First-principles data

* Hf2WTc2Os (space group P4/mmm): DFT (r2SCAN) density 15.63 g/cm3, formation energy with respect to competing phases 8 meV atom⁻¹, cohesive energy (E_coh) 7.39 eV per atom, N(EF) 0.22 per eV per atom
* monoclinic CdF₄Fe (space group P2/c), start: HSE06: spin-polarised G0W0@HSE06 HSE06+G0W0 offset of the lowest empty d level above the conduction band minimum 2.59 eV